First-principles data

tetragonal Fe2MnGeN (I4/mcm, No. 140) was studied in DFT (PBEsol), where its net magnetic moment equals 0.2 μB per atom.